Calculated properties

Compound  Symmetry  Method  Density [g/cm³]  Cohesive energy [eV/atom]
SrBe4O5  C2  DFT-r2SCAN  3.51  6.08